Calculated properties

According to r2SCAN+SOC, AgCu5 (P-62m) has a unit cell volume (Z = 1) of 74.86 Å³.
At the vdW-DF3-opt1 level, Ti2TaMoRh2 (P4mm) shows a unit cell volume (Z = 1) of 92.16 Å³ and a volume per atom of 15.36 Å³.
At the PET-OMAD-S (machine-learned potential) level, Pt2Si3 (P-3m1) shows a unit cell volume (5 atoms) of 78.85 Å³.
At the DFT-r2SCAN level, Pt8Sn (I4/mmm) shows a unit cell volume of 282.4 Å³ and a number of atoms in the cell of 18.